Simulation summary

tetragonal AgCuZnGaSe4 in No. 82 / r2SCAN+rVV10 / polarization contrast in reflectance at 1064 nm 41 points